{"formula": "Y3RhGa3", "sg": "Cmcm", "case": "(0 0 1) slab", "xc": "RPBE", "remark": "on the second side of (001), next to Y, at a higher saddle than the lowest, with the bond at 1.21 Å", "DFT-RPBE transition state energy for dissociative chemisorption of N2 [eV]": 0.303}